r2SCAN gives orthorhombic intermetallic Mo2CoRh5 (space group Amm2) a Mo–Rh nearest-neighbor distance of 2.63 Å, a Co–Rh nearest-neighbor distance of 2.65 Å and a Rh–Rh nearest-neighbor distance of 2.66 Å. r2SCAN predicts that monoclinic H3KO6P2 (space group P2_1/c) has a H–O nearest-neighbor distance of 1.02 Å, a P–O nearest-neighbor distance of 1.50 Å and a K–O nearest-neighbor distance of 2.74 Å. r2SCAN gives rhombohedral strontium neptunium oxide Sr3NpO6 (space group R-3) a Np–O nearest-neighbor distance of 2.07 Å and a Sr–O nearest-neighbor distance of 2.46 Å. r²SCAN+rVV10 gives tetragonal As3La4N2Sr2 (space group I4/mmm) a La–N nearest-neighbor distance of 2.46 Å, a Sr–N nearest-neighbor distance of 2.52 Å, a Sr–As nearest-neighbor distance of 3.17 Å and a La–As nearest-neighbor distance of 3.20 Å. r2SCAN predicts that tetragonal lithium beryllium aluminum sulfide LiBe2AlS4 (space group I-42m) has a Be–S nearest-neighbor distance of 2.15 Å, an Al–S nearest-neighbor distance of 2.25 Å and a Li–S nearest-neighbor distance of 2.32 Å. r2SCAN gives hcp Ir an Ir–Ir nearest-neighbor distance of 2.72 Å. r²SCAN+rVV10 predicts that monoclinic beryllium tin bromide BeSn2Br6 (space group C2/c) has a Be–Br nearest-neighbor distance of 2.17 Å and a Sn–Br nearest-neighbor distance of 2.66 Å. r2SCAN predicts that YScCS (space group R3m) has a Sc–C nearest-neighbor distance of 2.41 Å, an Y–C nearest-neighbor distance of 2.47 Å and a Sc–S nearest-neighbor distance of 2.67 Å. r²SCAN+rVV10 predicts that monoclinic Ca3PSb (space group P2_1/c) has a Ca–P nearest-neighbor distance of 2.79 Å and a Ca–Sb nearest-neighbor distance of 3.15 Å. r2SCAN gives trigonal strontium tin fluoride SrSnF6 (space group P312) a Sn–F nearest-neighbor distance of 1.97 Å and a Sr–F nearest-neighbor distance of 2.42 Å. r²SCAN+rVV10 predicts that monoclinic vanadium molybdenum telluride V2MoTe6 (space group C2/m) has a V–Te nearest-neighbor distance of 2.60 Å and a Mo–Te nearest-neighbor distance of 2.76 Å. r²SCAN+U gives monoclinic cesium strontium neptunium oxide Cs2Sr2NpO6 (space group C2/m) a Np–O nearest-neighbor distance of 2.09 Å, a Sr–O nearest-neighbor distance of 2.51 Å and a Cs–O nearest-neighbor distance of 3.03 Å. r²SCAN+U gives Ni2GaO4 (space group Fd-3m) a Ga–O nearest-neighbor distance of 1.87 Å and a Ni–O nearest-neighbor distance of 2.01 Å. r2SCAN gives tetragonal intermetallic BaLaMg2Co (space group P4/mmm) a La–Co nearest-neighbor distance of 2.50 Å, a Mg–Co nearest-neighbor distance of 2.69 Å and a Ba–Mg nearest-neighbor distance of 3.67 Å. r2SCAN predicts that tetragonal intermetallic LaY3Mg2 (space group P4/mmm) has an Y–Mg nearest-neighbor distance of 3.29 Å and a La–Y nearest-neighbor distance of 3.68 Å. r2SCAN predicts that rhombohedral sodium neodymium thulium sulfide Na4Nd3TmS8 (space group R-3m) has a Tm–S nearest-neighbor distance of 2.74 Å, a Nd–S nearest-neighbor distance of 2.83 Å and a Na–S nearest-neighbor distance of 2.92 Å. r2SCAN gives Mg6AlBi (space group Amm2) a Mg–Al nearest-neighbor distance of 3.01 Å, a Mg–Mg nearest-neighbor distance of 3.07 Å and a Mg–Bi nearest-neighbor distance of 3.13 Å. r²SCAN+rVV10 predicts that monoclinic barium rhodium antimonide BaRhSb (space group P2_1/c) has a Rh–Sb nearest-neighbor distance of 2.56 Å and a Ba–Rh nearest-neighbor distance of 3.04 Å. r2SCAN gives tetragonal yttrium titanium silicide YTi2Si2 (space group I4/mmm) a Si–Si nearest-neighbor distance of 2.39 Å, a Ti–Si nearest-neighbor distance of 2.61 Å and an Y–Si nearest-neighbor distance of 3.08 Å. r²SCAN+rVV10 gives orthorhombic BBa3S7V (space group Pnma) a B–S nearest-neighbor distance of 1.82 Å, a V–S nearest-neighbor distance of 2.12 Å and a Ba–S nearest-neighbor distance of 3.07 Å. r²SCAN+U predicts that rhombohedral scandium indium vanadium oxide ScIn2VO6 (space group R3) has a V–O nearest-neighbor distance of 2.01 Å, a Sc–O nearest-neighbor distance of 2.05 Å and an In–O nearest-neighbor distance of 2.12 Å. r²SCAN+rVV10 predicts that trigonal BrCl3H2Tm2 (space group P3m1) has a Tm–H nearest-neighbor distance of 2.12 Å, a Tm–Cl nearest-neighbor distance of 2.73 Å and a H–Br nearest-neighbor distance of 2.84 Å. r2SCAN gives cubic intermetallic BaFeAl3 (space group Pm-3m) a Fe–Al nearest-neighbor distance of 2.36 Å and a Ba–Al nearest-neighbor distance of 3.34 Å. r²SCAN+rVV10 gives triclinic C30H40CoN6 (space group P-1) a N–H nearest-neighbor distance of 1.02 Å, a H–C nearest-neighbor distance of 1.08 Å, a N–C nearest-neighbor distance of 1.16 Å, a C–C nearest-neighbor distance of 1.39 Å and a N–Co nearest-neighbor distance of 1.84 Å.